r²SCAN+rVV10 shifted to the HSE06 gap run on bismuth gold bromide BiAuBr6 [P-1] finished: refractive index at long wavelengths = 2.42, electronic permittivity = 5.87, refractive index at 589 nm = 2.77, birefringence at long wavelengths = 0.509, birefringence at 589 nm = 0.836, onset of direct absorption at 1 per μm = 2.23 eV
r²SCAN+U shifted to the HSE06 gap run on cesium lutetium nickel oxide CsLuNiO3 [Cmcm] finished: refractive index at long wavelengths = 1.87, electronic permittivity = 3.51, refractive index at 589 nm = 1.91, birefringence at long wavelengths = 0.094, birefringence at 589 nm = 0.110, Abbe number = 29